According to r²SCAN+rVV10, ML WSe2 contacted by Mo(111) has an energy per unit area to separate the interface into unrelaxed slabs of 1.29 J m-2, an out-of-plane spacing between the 2D layer and the electrode of 2.18 Å, a WF of the contact of 4.03 eV and a sheet-induced vacuum level shift of 0.162 eV.
At the GGA-PBEsol level, the (1 0 0) surface of yttrium iridium phosphide (YIr2P2) (P4/nmm, #129) (4.1 Å film) shows a surface formation energy of 1.57 J m-2.
At the r²SCAN level, the (0 0 1) surface of calcium vanadium oxide (CaV4O6) (Cmcm, #63) shows a surface formation energy of 1.62 J m-2.
According to r²SCAN, CrFe2SnC (C2/m) has a single-crystal elastic constant C11 of 230 GPa, a single-crystal elastic constant C12 of 107 GPa, a single-crystal elastic constant C13 of 39.3 GPa, a single-crystal elastic constant C22 of 302 GPa, a single-crystal elastic constant C23 of 54.1 GPa and a single-crystal elastic constant C33 of 239 GPa.
According to r²SCAN, potassium beryllium sulfide (K2BeS2) (Ibam, #72) has a NN Be–S separation of 2.17 Å and a NN K–S separation of 3.14 Å.
At the r²SCAN + SOC level, mobile holes (h⁺) in langasite-type Ca3Al3TaSi2O14 (remark: The holes are so heavy that they may hop rather than move in bands, which the calculation assumes) shows a Seebeck coefficient α for a doping density of 1e+18/cm³ at 300 K of 752 uV/K, a Seebeck coefficient α for a doping density of 1e+19/cm³ at 300 K of 554 uV/K, a Seebeck coefficient α for a doping density of 1e+20/cm³ at 300 K of 359 uV/K and a Seebeck coefficient α for a doping density of 1e+21/cm³ at 300 K of 175 uV/K.
According to r²SCAN+rVV10, the YF3(111) (β-YF3 type)/La(001) interface (remark: this method failed a lab check: a work of adhesion's change between two substrates) has an ideal work of separation of 0.940 J m-2, a W_adh (upper limit 2 × metal surface energy) of 0.940 J m-2 and a Young contact angle θ_Y of 83.2 °.
According to r²SCAN, Na2AcLuS4 (P2/m) has a calculated lowest direct band-gap energy E_dir of 2.870 eV.
According to r²SCAN, HfNb2O7 (Pa-3) has a bulk modulus B_0 of 53 GPa.
At the optB86b-vdW level, Cs2Ba3(P2O7)2 (P2_12_12_1, #19) shows a formation energy of -2.76 eV/atom.
According to r²SCAN and HSE06, copper zinc vanadium oxide (CuZnV2O7) (C2, #5) (remark: signs depend on the cell's orientation) has an e14 of -0.26 C/m², an e16 of 0.14 C/m², an e21 of -0.19 C/m², an e22 of -0.10 C/m², an e23 of -0.06 C/m² and an e25 of -0.08 C/m².
According to HSE, the silver interstitial (Ag_i) in amorphous ZrSiO (atomic ratio Zr:Si:O = 16.7:16.7:66.7) (mean over sites) (remark: this method missed its lab check; a learned potential made the glass) has a vertical charge transition level above the VBM, charge +2 to +1 of 1.84 eV, an E_CBM − ε_vert(+2→+1) of 3.71 eV, a vertical charge transition level above the VBM, charge 0 to +1 of 2.96 eV and an E_CBM − ε_vert(0→+1) of 2.65 eV.
Experimentally, SiO2 (amorphous) has a surface electron affinity of 0.9 eV (298 K). At the HSE level, the SiO2(0 0 1) surface (Cc, #9) (terminated by a half-occupied layer of O over Si, O and O, from the bulk band edges) shows a conduction band minimum below the vacuum level of 3.96 eV.
According to r²SCAN, strontium zinc iron oxide (Sr4ZnFe3O12) (Im-3m, #229) has a magnetic ordering (Curie) temperature of 427 K, a mean-field ordering temperature of 626 K, a Weiss constant θ of 626 K and a spin wave (SW) bandwidth W_SW of 177 meV.
According to r²SCAN+U, NiV2O6·4H2O (C2/c, #15) (remark: elastically unstable) has a single-crystal elastic constant C44 of 7.7 GPa, a single-crystal elastic constant C55 of 26.7 GPa, a single-crystal elastic constant C66 of 4.3 GPa, a single-crystal elastic constant C15 of -12.9 GPa, a single-crystal elastic constant C25 of -9.8 GPa and a single-crystal elastic constant C35 of -23.7 GPa.
At the r²SCAN+U level, Sr2FeAlO6 (P4/mmm) shows a root-mean-square displacement of oxygen along the c axis at 298 K of 0.078 Å and a root mean square atomic displacement (O, ⊥ c, 298 K) of 0.080 Å.
At the PET-OMat-S (machine-learned potential) level, InAl3N4 (Amm2) (-1.6% uniaxial strain along [100]) shows a volume per atom of 11.8 Å³/atom.
According to r²SCAN, rubidium scandium indium oxide (Rb2ScInO4) (P-3m1, #164) has an average Bader charge of Rb of 0.81 e, an average Bader charge of Sc of 2.08 e, an average Bader charge of In of 1.88 e and an average Bader charge of O of -1.39 e.
At the r²SCAN+U level, Ba3MgMo2O9 (C2) shows an average Bader charge of Ba of 1.59 e, an average Bader charge of Mg of 1.77 e, an average Bader charge of Mo of 2.59 e and an average Bader charge of O of -1.30 e.
At the r²SCAN level, calcium rhodium iridium boride (Ca2RhIr4B4) (Fmmm, #69) shows a mean Bader basin volume V_Bader of Ca of 12.6 Å³, a mean Bader basin volume V_Bader of Rh of 18.2 Å³, a mean Bader basin volume V_Bader of Ir of 18.9 Å³ and a mean Bader basin volume V_Bader of B of 8.3 Å³.
At the r²SCAN with HSE06 band edges level, Ga vacancy in GaAl2P3 (Cc) (in the growth that favours it most) (remark: further charges may be stable) shows a formation energy for E_F in the middle of the band gap of 3.60 eV.
At the r²SCAN+rVV10 with HSE06 band edges level, O on Br's site in RbAuBr4 (P21/c) (site 4e at 0.46 0.7 0.33, in equilibrium with the phases into which the crystal would decompose) shows an E_form at the VBM (q = +1) of 1.27 eV, an E_form at the VBM (q = 0) of 2.50 eV and an E_form at the VBM (q = -1) of 4.29 eV.
According to r²SCAN, lanthanum rhodium copper phosphide (LaRhCuP2) (I-4m2, #119) has a NN Cu–P separation of 2.41 Å, a NN Rh–P separation of 2.41 Å and a NN La–P separation of 3.13 Å.
According to HSE, intermetallic CoIr3 (Imm2, #44) has a calculated E_gap of 0.00 eV.